[r2SCAN] Y2WC2 in P42/mnm, #136: ΔHf = -0.44 eV per atom
[HSE12s] FeIrNiGa in F-43m: calculated energy band gap = 0.00 eV
[r2SCAN+rVV10] Rh(111) in contact with La2SiO5(−101) (remark: this method failed a lab check: a work of adhesion's change between two substrates): reversible work per unit area to separate the interface into two free surfaces = 1.32 J m-2, Wad (capped at 2γ_metal) = 1.32 J m-2, wetting angle = 120 degrees
[r2SCAN] YSc2ZrSb2 in I4mm, #107: ε2 at 0.5 eV excluding the intraband (Drude) term = 35, ε2 at 0.75 eV excluding the intraband (Drude) term = 23, ε2 at 1 eV excluding the intraband (Drude) term = 16, ε2 at 1.25 eV excluding the intraband (Drude) term = 20, ε2 at 1.5 eV excluding the intraband (Drude) term = 18, ε2 at 2 eV excluding the intraband (Drude) term = 12
[r2SCAN, for the best-conducting or the mean polarisation] HfTi5N6 in C2/m, #12: energy of the lowest-lying plasmon mode for the most conducting or the mean polarization = 2.77 eV
[r2SCAN] TlHg3F7 in C2/m, #12: F 2p PDOS per atom integrated over occupied states = 5.7, mean energy of the filled fluorine 2p states measured from the valence band edge = -2.85 eV
[r2SCAN] BaPb2BrF5 in P4/nmm, #129: me* = 0.51 m_e
[r2SCAN] Ba2SnO2Se2 in I4/mmm, #139, temp. 300 K: κL = 4.1 W/m-K, isotopically pure lattice thermal conductivity = 4.1 W/m-K, lattice thermal conductivity κL for 100 nm grains = 2.7 W/m-K, lattice thermal diffusivity αL = 2.4 mm²/s, CV = 1.72 MJ/(m³ K), Cv-weighted anharmonic phonon linewidth as % of frequency = 5.1
[r2SCAN+rVV10] R-3c AlF3(01-12)/P42/mnm MgF2(100) interface: work per unit area to separate the interface into two free surfaces = 1.26 J m-2, shortest interatomic distance across the interface = 1.78 angstrom, potential step due to the interface dipole = 1.96 eV
[r2SCAN] LaYMg2Ag4 in R-3m: phonon cutoff energy = 27 meV
[r2SCAN] BaMgF6 in C2/m, #12: Mg quadrupolar coupling magnitude = 12.2 MHz, highest NQR transition frequency for Mg = 3.64 MHz
[r2SCAN+rVV10] hexagonal CsVCl3 in P63/mmc, (11-20) surface, 14.4 Å film (remark: not the ground state): conduction band minimum below the vacuum level = 2.38 eV
[r2SCAN] TaNbGe in Fmmm, #69: density of states at the Fermi level with spin-orbit coupling = 0.56 per eV per atom
[PET-OMat-S (machine-learned potential)] Pb4Sn3Se2Te5 in R3m, #160, (0001) biaxial strain, ε∥ = -2.25%, ε⊥ = 0: E_strain = 8.857 meV per atom, average in-plane stress (tensile positive) = -2.024 GPa
[r2SCAN] Rh3Ir in I4/mmm, #139: magnetic moment per atom = 0.00 Bohr magnetons per atom
[LAK] C4H7BrINS2 in Cc, #9: calculated direct band gap = 3.071 eV
[HSE06 with spin–orbit coupling] BaNiO3-type BaTiSe3, holes: thermoelectric power at 900 K and a carrier density of 1e+18 cm⁻³ = -11 uV/K, thermoelectric power at 900 K and a carrier density of 1e+19 cm⁻³ = -7 uV/K, thermoelectric power at 900 K and a carrier density of 1e+20 cm⁻³ = 30 uV/K, thermoelectric power at 900 K and a carrier density of 1e+21 cm⁻³ = 134 uV/K
[r2SCAN] Sc6SbP2S3 in C2/m: mean Bader basin volume V_Bader of Sc = 11.0 Å³, mean Bader basin volume V_Bader of Sb = 33.1 Å³, mean Bader basin volume V_Bader of P = 27.5 Å³, mean Bader basin volume V_Bader of S = 26.2 Å³
[TASK] ordered Mg0.75Cd0.25S in P-43m, #215: calculated difference between the minimum direct gap and the fundamental gap with the TASK functional = 0.00 eV
[r2SCAN] Au5In2Al in Cm, #8: mean Bader basin volume V_Bader of Au = 22.8 Å³, mean Bader basin volume V_Bader of In = 18.1 Å³, mean Bader basin volume V_Bader of Al = 7.0 Å³
[r2SCAN+U] M-type hexaferrite SrFe12O19: bulk modulus B = 183 GPa
[r2SCAN+rVV10 with HSE06 band edges] Fm-3m Co2FeAl(100) on C2/m Al2O3(100) (remark: this method failed a lab check: a barrier's change between two metals on one substrate): n-type SBH = 1.84 eV, p-type SBH = 4.80 eV
[r2SCAN] La4Cu6MnS10 in P-1, #2: magnetic moment per atom = 0.00 Bohr magnetons per atom
[r2SCAN] Al3O3(PO4) in R3m, #160: peak electromechanical coupling k² of the shear thickness mode = 7.8 %, highest e31,f under substrate clamping = 0.70 C m⁻², (e31,f²/ε)_max = 7.2 GPa